Simulation summary

- C<sub>6</sub>H<sub>9</sub>ClN<sub>2</sub>O<sub>2</sub> in C2/c: r²SCAN+rVV10 shortest H–Cl distance 1.99 Å
- MoNpO<sub>6</sub>Sc in P4<sub>2</sub>nm: r²SCAN Np magnetic moment 2.57 Bohr magnetons, Mo magnetic moment 0.54 Bohr magnetons
- Cl<sub>6</sub>MgNaTl in P-31c: r²SCAN+rVV10 shifted to the HSE06 gap lowest photon energy with direct absorption coefficient α<sub>dir</sub> ≥ 1 μm⁻¹ 3.77 eV, computed absorption onset relative to the band gap 0.04 eV, lowest photon energy with direct absorption coefficient α<sub>dir</sub> ≥ 10 μm⁻¹ 3.94 eV, direct optical absorption coefficient α at λ = 589 nm 0.00 per μm, ideal solar conversion efficiency of a 0.5 micron thick PV cell without phonon-assisted absorption 0.3 %
- Y2HfO5 in C2/c: HSE06 heat of formation -3.65 eV per atom